Calculated properties

NH4FeCl3 (space group P1, triclinic) was studied in r²SCAN+U+rVV10, where its NN N–H separation equals 1.02 Å, its NN H–Cl separation equals 2.26 Å and its NN Fe–Cl separation equals 2.42 Å.

Within DFT-r2SCAN, Sc7P3 (space group P6_3mc, hexagonal) is found to have a NN Sc–P separation of 2.63 Å.

Within r²SCAN+rVV10, GaRhBa (space group P4/nmm, tetragonal) is found to have a NN Rh–Ga separation of 2.51 Å and a NN Ba–Rh separation of 3.29 Å.

Within DFT-r2SCAN, RuFe3Hf4 (space group P4/mmm, tetragonal) is found to have a NN Hf–Fe separation of 2.72 Å and a NN Hf–Ru separation of 2.78 Å.

WSr3N4 (space group Pmn2_1, orthorhombic) was studied in DFT-r2SCAN, where its NN W–N separation equals 1.85 Å and its NN Sr–N separation equals 2.40 Å.

Within DFT-r2SCAN, K2YCO7P (space group P2_1/m, monoclinic) is found to have a NN C–O separation of 1.25 Å, a NN P–O separation of 1.54 Å, a NN Y–O separation of 2.25 Å and a NN K–O separation of 2.59 Å.

AlPd2Sc (space group P4/mmm, tetragonal) was studied in DFT-r2SCAN, where its NN Pd–Al separation equals 2.67 Å and its NN Sc–Pd separation equals 2.84 Å.

Within DFT-r2SCAN, Ir3HfSc2 (space group Cmmm, orthorhombic) is found to have a NN Hf–Ir separation of 2.78 Å and a NN Sc–Ir separation of 2.81 Å.

GaIrRuSi (space group F-43m, cubic) was studied in DFT-r2SCAN, where its NN Ir–Ga separation equals 2.57 Å, its NN Ru–Ga separation equals 2.57 Å and its NN Ru–Si separation equals 2.57 Å.

BiPd5Mg2 (space group Pbam, orthorhombic) was studied in DFT-r2SCAN, where its NN Mg–Pd separation equals 2.66 Å, its NN Pd–Bi separation equals 2.76 Å and its nearest-neighbour spacing d(Pd–Pd) equals 2.82 Å.

Within DFT-r2SCAN, SnInCu (space group C2/m, monoclinic) is found to have a nearest-neighbour spacing d(Cu–Cu) of 2.54 Å, a NN Cu–Sn separation of 2.65 Å and a NN Cu–In separation of 2.75 Å.

VPd6Zn5 (space group Cmmm) was studied in DFT-r2SCAN, where its NN Pd–Zn separation equals 2.62 Å and its NN V–Pd separation equals 2.67 Å.

Ir5RuV6 (space group P2/m, monoclinic) was studied in DFT-r2SCAN, where its NN V–Ir separation equals 2.63 Å and its NN V–Ru separation equals 2.64 Å.

Within DFT-r2SCAN, InPtYb (space group P-62m, hexagonal) is found to have a NN Pt–In separation of 2.78 Å and a NN Yb–Pt separation of 3.03 Å.

Within DFT-r2SCAN, Ba2GdCmO6 (space group Fm-3m, cubic) is found to have a shortest Cm–O bond length of 2.14 Å, a NN Gd–O separation of 2.23 Å and a NN Ba–O separation of 3.10 Å.

Within DFT-r2SCAN, PdNi3O (space group Pm-3m, cubic) is found to have a NN Ni–O separation of 1.91 Å and a NN Ni–Pd separation of 2.70 Å.

Within DFT-r2SCAN, RbNaB2F8 (space group R-3m, rhombohedral) is found to have a NN B–F separation of 1.39 Å, a NN Na–F separation of 2.37 Å and a NN Rb–F separation of 2.91 Å.

Pt12Mn3Ta (space group P4/mmm, tetragonal) was studied in DFT-r2SCAN, where its NN Mn–Pt separation equals 2.73 Å, its nearest-neighbour spacing d(Pt–Pt) equals 2.76 Å and its NN Ta–Pt separation equals 2.76 Å.

La6SnP4 (space group Cmcm) was studied in r²SCAN+rVV10, where its NN La–P separation equals 2.90 Å and its NN La–Sn separation equals 3.24 Å.

Within DFT-r2SCAN, Sn3In3Au4 (space group P3m1, trigonal) is found to have a NN Au–In separation of 2.78 Å and a NN Au–Sn separation of 2.79 Å.

Within r²SCAN+rVV10, HgMgBr4 (space group R-3m, rhombohedral) is found to have a NN Mg–Br separation of 2.70 Å and a NN Hg–Br separation of 2.81 Å.

Al5Pd4Ti (space group P4/mmm, tetragonal) was studied in DFT-r2SCAN, where its NN Pd–Al separation equals 2.63 Å and its NN Ti–Al separation equals 2.82 Å.

Within DFT-r2SCAN, Na3U2VSe6 (space group C2/m) is found to have a NN V–Se separation of 2.75 Å, a NN U–Se separation of 2.87 Å and a NN Na–Se separation of 2.97 Å.

Within DFT-r2SCAN, Fe2VAl (space group Fm-3m) is found to have a NN Fe–Al separation of 2.45 Å and a NN Fe–V separation of 2.45 Å.